First-principles data

HfTe5 (Cmcm), conduction-band electrons by HSE06 + spin-orbit coupling → Seebeck coefficient at 300 K (doping 1e+18 per cm³) -151 μV/K, Seebeck coefficient at 300 K (doping 1e+19 per cm³) -239 μV/K, Seebeck coefficient at 300 K (doping 1e+20 per cm³) -140 μV/K, Seebeck coefficient at 300 K (doping 1e+21 per cm³) -55 μV/K
V2SrO6 (C222), conduction-band electrons by r2SCAN + spin-orbit coupling → Seebeck coefficient at 300 K (doping 1e+18 per cm³) -690 μV/K, Seebeck coefficient at 300 K (doping 1e+19 per cm³) -492 μV/K, Seebeck coefficient at 300 K (doping 1e+20 per cm³) -298 μV/K, Seebeck coefficient at 300 K (doping 1e+21 per cm³) -123 μV/K
KMgH3 (Pm-3m), holes by r2SCAN + spin-orbit coupling → Seebeck coefficient at 300 K (doping 1e+18 per cm³) 567 μV/K, Seebeck coefficient at 300 K (doping 1e+19 per cm³) 370 μV/K, Seebeck coefficient at 300 K (doping 1e+20 per cm³) 184 μV/K, Seebeck coefficient at 300 K (doping 1e+21 per cm³) 57 μV/K
BaTa2O11P2 (R-3m), mobile holes (h⁺) by HSE06 + spin-orbit coupling → Seebeck coefficient at 300 K (doping 1e+18 per cm³) 748 μV/K, Seebeck coefficient at 300 K (doping 1e+19 per cm³) 550 μV/K, Seebeck coefficient at 300 K (doping 1e+20 per cm³) 352 μV/K, Seebeck coefficient at 300 K (doping 1e+21 per cm³) 154 μV/K
Ti2Y2O5Se2 (I4/mmm), mobile holes (h⁺) by HSE06 + spin-orbit coupling → Seebeck coefficient at 300 K (doping 1e+18 per cm³) 471 μV/K, Seebeck coefficient at 300 K (doping 1e+19 per cm³) 273 μV/K, Seebeck coefficient at 300 K (doping 1e+20 per cm³) 85 μV/K, Seebeck coefficient at 300 K (doping 1e+21 per cm³) 56 μV/K
WSr3O6 (C2/m), mobile holes (h⁺) by r2SCAN + spin-orbit coupling → Seebeck coefficient at 300 K (doping 1e+18 per cm³) 645 μV/K, Seebeck coefficient at 300 K (doping 1e+19 per cm³) 448 μV/K, Seebeck coefficient at 300 K (doping 1e+20 per cm³) 260 μV/K, Seebeck coefficient at 300 K (doping 1e+21 per cm³) 132 μV/K
RuC4O4 (Ibam), mobile holes (h⁺) by HSE06 + spin-orbit coupling → Seebeck coefficient at 300 K (doping 1e+18 per cm³) 674 μV/K, Seebeck coefficient at 300 K (doping 1e+19 per cm³) 476 μV/K, Seebeck coefficient at 300 K (doping 1e+20 per cm³) 278 μV/K, Seebeck coefficient at 300 K (doping 1e+21 per cm³) 87 μV/K
SnAg2TeSe2 (Cmc21), mobile holes (h⁺) by r2SCAN + spin-orbit coupling (remark: The undoped crystal's own electrons and holes change the coefficient by 10 μV/K or more up to 10¹⁸ per cm³ at 300 K, up to 10¹⁹ at 600 K and up to 10²⁰ at 900 K, and the second set's often at heavier doping and lower temperature too. Those values, of which some even have their sign reversed, hang on the gap, and on giving electrons and holes the same relaxation time. r2SCAN usually makes a gap too narrow. HSE06 gives these bands a gap of 0.63 eV) → Seebeck coefficient at 300 K (doping 1e+18 per cm³) 407 μV/K, Seebeck coefficient at 300 K (doping 1e+19 per cm³) 272 μV/K, Seebeck coefficient at 300 K (doping 1e+20 per cm³) 129 μV/K, Seebeck coefficient at 300 K (doping 1e+21 per cm³) 53 μV/K
CoTiP (Pnma), mobile holes (h⁺) by r2SCAN + spin-orbit coupling (remark: The undoped crystal's own electrons and holes change the coefficient by 10 μV/K or more up to 10²¹ per cm³ at 300 K, up to 10²¹ at 600 K and up to 10²¹ at 900 K, and the second set's often at heavier doping and lower temperature too. Those values, of which some even have their sign reversed, hang on the overlap, and on giving electrons and holes the same relaxation time. r2SCAN can close a real gap. HSE06 gives these bands no gap) → Seebeck coefficient at 300 K (doping 1e+18 per cm³) 4 μV/K, Seebeck coefficient at 300 K (doping 1e+19 per cm³) 5 μV/K, Seebeck coefficient at 300 K (doping 1e+20 per cm³) 13 μV/K, Seebeck coefficient at 300 K (doping 1e+21 per cm³) 51 μV/K
ZrAg3F7 (Cm), mobile holes (h⁺) by HSE06 + spin-orbit coupling (remark: The holes are so heavy that they may hop rather than move in bands, which the calculation assumes) → Seebeck coefficient at 300 K (doping 1e+18 per cm³) 813 μV/K, Seebeck coefficient at 300 K (doping 1e+19 per cm³) 615 μV/K, Seebeck coefficient at 300 K (doping 1e+20 per cm³) 416 μV/K, Seebeck coefficient at 300 K (doping 1e+21 per cm³) 218 μV/K
K3SiF7 (P4/mbm), mobile holes (h⁺) by r2SCAN + spin-orbit coupling (remark: The holes are so heavy that they may hop rather than move in bands, which the calculation assumes) → Seebeck coefficient at 300 K (doping 1e+18 per cm³) 854 μV/K, Seebeck coefficient at 300 K (doping 1e+19 per cm³) 656 μV/K, Seebeck coefficient at 300 K (doping 1e+20 per cm³) 457 μV/K, Seebeck coefficient at 300 K (doping 1e+21 per cm³) 258 μV/K
La2O2Se (P-3m1), holes by HSE06 + spin-orbit coupling → Seebeck coefficient at 300 K (doping 1e+18 per cm³) 503 μV/K, Seebeck coefficient at 300 K (doping 1e+19 per cm³) 308 μV/K, Seebeck coefficient at 300 K (doping 1e+20 per cm³) 137 μV/K, Seebeck coefficient at 300 K (doping 1e+21 per cm³) 38 μV/K
LuGaO3 (P63/mmc), holes by HSE06 + spin-orbit coupling → Seebeck coefficient at 300 K (doping 1e+18 per cm³) 574 μV/K, Seebeck coefficient at 300 K (doping 1e+19 per cm³) 378 μV/K, Seebeck coefficient at 300 K (doping 1e+20 per cm³) 193 μV/K, Seebeck coefficient at 300 K (doping 1e+21 per cm³) 65 μV/K
Bi3Sr2 (Pnna), mobile holes (h⁺) by r2SCAN + spin-orbit coupling (remark: The undoped crystal's own electrons and holes change the coefficient by 10 μV/K or more up to 10²¹ per cm³ at 300 K, up to 10²¹ at 600 K and up to 10²¹ at 900 K, and the second set's often at heavier doping and lower temperature too. Those values, of which some even have their sign reversed, hang on the overlap, and on giving electrons and holes the same relaxation time. r2SCAN can close a real gap. HSE06 gives these bands no gap) → Seebeck coefficient at 300 K (doping 1e+18 per cm³) -8 μV/K, Seebeck coefficient at 300 K (doping 1e+19 per cm³) -8 μV/K, Seebeck coefficient at 300 K (doping 1e+20 per cm³) -8 μV/K, Seebeck coefficient at 300 K (doping 1e+21 per cm³) -4 μV/K
Cu2MgSiSe2S2 (Fmm2), electrons by HSE06 + spin-orbit coupling → Seebeck coefficient at 300 K (doping 1e+18 per cm³) -311 μV/K, Seebeck coefficient at 300 K (doping 1e+19 per cm³) -134 μV/K, Seebeck coefficient at 300 K (doping 1e+20 per cm³) -37 μV/K
α-SnO (P4/nmm), mobile holes (h⁺) by r2SCAN + spin-orbit coupling (remark: The undoped crystal's own electrons and holes change the coefficient by 10 μV/K or more up to 10²⁰ per cm³ at 300 K, up to 10²⁰ at 600 K and up to 10²⁰ at 900 K, and the second set's often at heavier doping and lower temperature too. Those values, of which some even have their sign reversed, hang on the gap, and on giving electrons and holes the same relaxation time. r2SCAN usually makes a gap too narrow. HSE06 gives these bands a gap of 0.27 eV) → Seebeck coefficient at 300 K (doping 1e+18 per cm³) -103 μV/K, Seebeck coefficient at 300 K (doping 1e+19 per cm³) -38 μV/K, Seebeck coefficient at 300 K (doping 1e+20 per cm³) 166 μV/K, Seebeck coefficient at 300 K (doping 1e+21 per cm³) 36 μV/K